Simulation summary

Crystal; Space group; Functional; N_v at room temperature [cm^-3]; Spacing between the uppermost valence band and the next one of like spin [eV]; Separation of the valence-band edges of the two spin channels [eV]
KAgNpS3; Cmcm, no. 63; r2SCAN meta-GGA; 2.5e+20; 0.00; 0.42